Computed values

1. Sr2(SO4)F2 (C2, no. 5): r2SCAN unit cell volume (18 atoms) 266.0 Å³
2. tantalum tetratelluride (TaTe4) (P4/ncc, no. 130): r2SCAN+rVV10 unit cell volume (60 atoms) 1776 Å³
3. Ba2Ra4As3I3 (P-1, no. 2): PBEsol unit cell volume 512.0 Å³, number of atoms in the cell 12
4. BaCa7Pb16 (Pm, no. 6): HSE06 unit-cell volume 768.8 Å³, number of atoms in the cell 24, volume per atom 32.03 Å³
5. magnesite (MgCO3) (R-3c): PBEsol unit-cell volume (hexagonal axes) 278.5 Å³, number of atoms in the cell 30
6. Zr4NbSiB2 (I4/mcm, no. 140): r2SCAN cell volume V 529.0 Å³, number of formula units Z 4
7. NbCrAs (Pnma, no. 62): PBE cell volume (Z = 4) 180.1 Å³
8. Co2IrPd (P21/m): r2SCAN unit cell volume 103.9 Å³, number of atoms in the cell 8
9. Li3Ce2C4O12F (P63/mmc): SevenNet-0 (machine-learned potential) conventional cell volume 495.9 Å³, number of atoms in the cell 44
10. KAuPSe3 (C2/m, no. 12): r2SCAN unit-cell volume 665.3 Å³, number of atoms in the cell 24
11. Ti2TaNi (P4/mmm, no. 123): PET-OMat-S (machine-learned potential) unit cell volume (Z = 1) 62.53 Å³
12. Sn3C5Si4 (P3m1): PBEsol conventional cell volume 176.1 Å³, number of formula units Z 1
13. Cd3Bi2S2Cl8 (C2/m, no. 12): PBE+D3 volume of the conventional unit cell 804.7 Å³, number of formula units Z 2
14. GdCuGa2 (Cmcm, no. 63): BEEF-vdW unit-cell volume (16 atoms) 301.4 Å³, volume per atom 18.84 Å³
15. zinc titanium nitride (ZnTiN2) (Pna21, no. 33): r2SCAN unit cell volume (Z = 4) 191.4 Å³
16. SrLaBi (I4/mmm, no. 139): r2SCAN+rVV10 conventional cell volume 433.1 Å³, number of atoms in the cell 12
17. Ba2PbSnO6 (Fm-3m): RPBE unit-cell volume 657.7 Å³, number of atoms in the cell 40, volume per atom 16.44 Å³
18. Cu2CoO4 (Fd-3m, no. 227): r2SCAN+U unit cell volume (56 atoms) 562.2 Å³
19. In4PbBi5 (I-4): r2SCAN unit cell volume (20 atoms) 800.6 Å³
20. ZrTiCSe (R3m, no. 160): AM05 unit cell volume (hexagonal axes) 173.2 Å³, number of formula units Z 3
21. Cr4VSe8 (P-3m1, no. 164): PBEsol unit cell volume 244.5 Å³, number of atoms in the cell 13, volume per atom 18.81 Å³
22. Mg2Cd3O5 (I-4m2, no. 119): vdW-DF-cx conventional cell volume 292.2 Å³, number of formula units Z 2, volume per atom 14.61 Å³
23. MoNiAs2 (P21/m, no. 11): PBE unit cell volume (8 atoms) 123.9 Å³, volume per atom 15.49 Å³
24. Ga2Al3P4As (Imm2, no. 44): MS1 volume of the conventional unit cell (20 atoms) 422.1 Å³, volume per atom 21.11 Å³